Q: What does r2SCAN give for Zn₃P₂O₈ [P1̄, no. 2]?
A: The volume of the unit cell (13 atoms) is 145.4 Å³.

Task: estimate the r2SCAN result for KCr3Ir2S8 [C2/m].
Answer: unit-cell volume (Z = 2) 519.7 Å³